Calculated properties

- KCaScCl6 in P-31c: r²SCAN+rVV10 cell volume V 520.9 Å³, number of atoms in the cell 18